Calculated properties

Task: estimate the r²SCAN+U+rVV10 result for MnSn2O2Br2 (space group C2/m, No. 12).
Answer: quadrupole coupling size (Br) 43.9 MHz and highest NQR line (Br) 22.0 MHz

Task: estimate the r²SCAN+U result for Mn(HF2)2 (space group Fddd, No. 70).
Answer: hole mass (along b) 1.7 m_e, hole mass (along c) 8.4 m_e and hole mass (along a) 9.4 m_e

Task: estimate the r²SCAN with HSE06 band edges result for a sulfur-on-phosphorus substitution (SP) in Cu2P7 (space group C2/m, No. 12) (Wyckoff position 8j (0.12, 0.34, 0.17)).
Answer: zero phonon line (hole capture at charge -1) 0.95 eV, relaxation energy (hole capture at charge -1) 0.07 eV, emission peak if radiative (hole capture at charge -1) 0.87 eV and emission width at 300 K (hole capture at charge -1) 0.15 eV

Q: What does DFT-r2SCAN give for Sr3BiV3O12 (space group C2/m)?
A: The distance to the next valence band is 0.01 eV.

Task: estimate the DFT-r2SCAN result for Ba2CdSeO6 (space group Fm-3m, No. 225).
Answer: volume 13.7 Å³/atom

Q: What does DFT-r2SCAN give for ZrCrFe (space group C2/m)?
A: The net moment is 0.60 μB/atom.

Q: What does DFT-r2SCAN give for HfRh6Ga5 (space group Cmmm, No. 65)?
A: The states at the Fermi level is 0.27 per eV per atom.

Task: estimate the DFT-r2SCAN result for ordered LaGa2.5Al0.5 (space group Amm2, No. 38).
Answer: reflectance (450 nm) 60 %, reflectance (550 nm) 63 %, reflectance (633 nm) 67 % and reflectance (650 nm) 67 %

Task: estimate the r²SCAN+SOC result for mobile electrons in Tm(HCO2)3 (space group R3m, No. 160).
Answer: Seebeck coefficient at 600 K (doping 1e+18 per cm³) -678 μV/K, Seebeck coefficient at 600 K (doping 1e+19 per cm³) -480 μV/K, Seebeck coefficient at 600 K (doping 1e+20 per cm³) -285 μV/K and Seebeck coefficient at 600 K (doping 1e+21 per cm³) -116 μV/K

Task: estimate the r²SCAN+U+rVV10 result for MnTeCl6 (space group C2/m, No. 12).
Answer: volume 27.4 Å³/atom

Task: estimate the evGW0 result for Ag3AsSe3 (space group R3c).
Answer: calculated band gap 1.51 eV

Task: estimate the r²SCAN+rVV10 result for Tl5AcS4 (space group C2/m, No. 12).
Answer: energy of formation -0.92 eV/atom

Task: estimate the HSE06+D3(BJ) result for PdZrWSe6 (space group Cm).
Answer: density of states within about 0.2 eV of the Fermi level 0.147 states/eV per atom

Task: estimate the rigid-ion Morse (force field) result for Ca3Ti2O7 (space group Cmc21) (+1.5% biaxial strain in the (001) plane).
Answer: volume 12.2 Å³/atom

Task: estimate the r²SCAN+rVV10 shifted to the HSE06 gap result for CdAtBr (space group P21/m, No. 11).
Answer: refractive index at long wavelengths 2.25, electronic permittivity 5.04, refractive index at 589 nm 2.39, birefringence at long wavelengths 0.052, birefringence at 589 nm 0.104 and onset of direct absorption at 1 per μm 2.63 eV

Task: estimate the PBEsol+DMFT result for ordered CrHf0.5Zr0.5TaC3 (space group Pmn21, No. 31) (superlattice with a 2 + 2 repeat) (remark: not the ground state).
Answer: largest lasting moment of a d shell in the paramagnet 1.699 μB and largest instantaneous moment of a d shell 2.432 μB